Computed values

Crystal & Space group & Functional & Sn rms vibrational amplitude per axis at 0 K [pm] & Sn rms vibrational amplitude per axis at 300 K [pm] \\
\hline
Cu2ZnSnS4 & Pmn21 & r2SCAN & 3.8 & 9.1 \\